DFT results

Compound & Space group & System & Functional & Result \\
\hline
Al1 Ga3 Sr3(001) surface & C2/m & terminated by Sr over Al and, on the other side, terminated by SrGa over SrGa, SrGa and SrGa & r2SCAN & mean specific surface energy 0.69 J m⁻²; mean tensile surface stress τ (in-plane average) 0.9 N/m \\
Mn2 Pd8 Te1 & C2/m & - & r2SCAN & Fermi-level density of states g(E$_F$) in the presence of SOC 0.44 per eV per atom \\